Q: What does rVV10 give for Bi4Sb2S3 (space group P-3m1, no. 164)?
A: The lowest optical phonon at the zone centre (negative if imaginary) is -53.74 cm⁻¹.

Task: estimate the DFT (PBEsol) result for GaAl3P3Sb (space group Pmm2) (remark: without LO-TO splitting).
Answer: highest zone-center phonon frequency 433 cm-1